Simulation summary

Q: What does r2SCAN give for monoclinic CuP2 (P2_1/c, No. 14)?
A: The mean electron mass is 0.72 electron masses.

Task: estimate the r2SCAN+rVV10 result for rhombohedral KNa2SbBr6 (R3, No. 146).
Answer: mean electron mass 5.10 electron masses